Calculations on monoclinic C5Cl3MnO5Sn [P21/c] (+2% biaxial strain in the (001) plane, other dimensions held) with DFT (LDA) yield a mean electron effective mass of 1.73 electron masses.

Calculations on monoclinic K5HF4 [C2/m] with DFT (r2SCAN) yield a mean electron effective mass of 0.89 electron masses.

With DFT-PBEsol, we obtain for Y3Al3In2N8 [P2/m] a mean electron effective mass of 0.68 electron masses.

Calculations on hexagonal LiZnAs (lithium zinc arsenide) [P63/mmc] with DFT (r2SCAN) yield a mean electron effective mass of 0.11 electron masses.

Calculations on cubic K3Bi [Fm-3m] with r2SCAN+rVV10 yield a mean electron effective mass of 0.12 electron masses.

With DFT (r2SCAN), we obtain for Ru4Si3Ge3 [C222] a mean electron effective mass of 1.61 electron masses.

With DFT (r2SCAN), we obtain for orthorhombic Ga2SiO4F2 [Pnma] a mean electron effective mass of 0.41 electron masses.

With hybrid DFT (HSE06), we obtain for tetragonal Fr2NiH4 [I4/mmm] (at 3 GPa) a mean electron effective mass of 0.46 electron masses.

With DFT (r2SCAN), we obtain for CaGa4O7 [C2/c] (+2.4% uniaxial strain along [100]) a mean electron effective mass of 0.37 electron masses.

Calculations on K2PtP2 [Cmcm] with r2SCAN+rVV10 yield a mean electron effective mass of 1.00 electron masses.

With rev-vdW-DF2, we obtain for triclinic Hg3GeO4 [P1] (+1.5% biaxial strain in the (100) plane, other dimensions held) a mean electron effective mass of 0.60 electron masses.

Calculations on orthorhombic ordered InAs0.75P0.25 [Pmm2] with r2SCAN+rVV10 yield a mean electron effective mass of 0.03 electron masses.

Calculations on chalcopyrite silver aluminum sulfide [I-42d] (+3% shear strain between [110] and [001]) with GLLB-SC yield a mean electron effective mass of 0.25 electron masses.

With r2SCAN+D4, we obtain for monoclinic Sr5AsP7 [Cm] a mean electron effective mass of 0.44 electron masses.

With r2SCAN+U, we obtain for CaVF6 [C2/m] a mean electron effective mass of 13.00 electron masses.

With r2SCAN+rVV10, we obtain for trigonal Cs2RbSb2Cl9 [P-3m1] a mean electron effective mass of 0.79 electron masses.

With r2SCAN+rVV10, we obtain for C2H6N10 [P-1] a mean electron effective mass of 8.60 electron masses.

With r2SCAN+rVV10, we obtain for triclinic DyPSe4 [P-1] a mean electron effective mass of 0.76 electron masses.

With r2SCAN+rVV10, we obtain for RbEu2Br5 [I4/mcm] a mean electron effective mass of 0.97 electron masses.

With DFT (r2SCAN), we obtain for orthorhombic Mg3WN4 [Pmn21] a mean electron effective mass of 3.70 electron masses.

With DFT (r2SCAN), we obtain for orthorhombic MgMn2Se3 [Immm] a mean electron effective mass of 1.00 electron masses.

Calculations on LiLa2AsO6 [C2/m] with DFT (r2SCAN) yield a mean electron effective mass of 0.82 electron masses.

Calculations on orthorhombic AlTaO4 (aluminum tantalate) [Cmmm] with DFT (r2SCAN) yield a mean electron effective mass of 0.96 electron masses.

With MS1, we obtain for rhombohedral CsZnCdBO3Cl2 [R3] a mean electron effective mass of 0.56 electron masses.

With vdW-DF-C09, we obtain for Rb2CaSe2O8 [R-3m] a mean electron effective mass of 0.49 electron masses.

With r2SCAN+U, we obtain for monoclinic Ba3Cr2O8 (barium chromate(V)) [Cc] a mean electron effective mass of 26.00 electron masses.

With r2SCAN+rVV10, we obtain for triclinic C19H12N2O2S [P-1] a mean electron effective mass of 6.20 electron masses.

Calculations on triclinic WSBr4 (tungsten thiotetrabromide) [P-1] (on the lattice of WSCl4) with DFT (LDA) (remark: doubtful) yield a mean electron effective mass of 1.24 electron masses.

With r2SCAN+rVV10, we obtain for triclinic AgClF2 [P-1] a mean electron effective mass of 3.90 electron masses.

With r2SCAN+rVV10, we obtain for monoclinic BaPbGeS4 [P21/m] a mean electron effective mass of 0.52 electron masses.

Calculations on orthorhombic LaAg2SbSe4 [Imma] with r2SCAN+rVV10 yield a mean electron effective mass of 0.23 electron masses.

With r2SCAN+D3(BJ), we obtain for hexagonal Y2H2BrI3 [P-6m2] (P3m1 order with 15% unlike pairs) (remark: doubtful) a mean electron effective mass of 0.85 electron masses.